Calculated properties

According to DFT-r2SCAN, CaBe2N2 (space group I4/mcm) has a principal EFG component V_zz at N of 2.52 10²¹ V/m², a field-gradient asymmetry (V_xx − V_yy)/V_zz at the N nucleus of 0.12 and a ¹⁴N nuclear quadrupole coupling constant of 1.247 MHz.